Calculated properties

Rh$_{3}$CrO$_{6}$ [Pc] by r2SCAN+U -> unit cell volume 199.6 Å³, number of formula units Z 2